formula  space group  system  functional  remark  result
Hg2Mo2O7  #13  Nb atom occupying a Mo lattice site (Nb_Mo), 1 out of 8  r²SCAN  doubtful: the cells may differ in a second way, such as a distortion that only some of them made, so their differences needn't come from the stated change  calculated largest energy gap near the Fermi level 1.949 eV
glaserite K3NaS2O8  -  -  HSE06@PBE  -  calculated largest energy gap near the Fermi level 7.434 eV; calculated HOMO-LUMO gap 7.434 eV